Calculated properties

| Compound | Symmetry | Theory | Net magnetic moment per formula unit [μB] |
|---|---|---|---|
| LaTiO2N | I4/mcm | r2SCAN+rVV10 | 0.00 |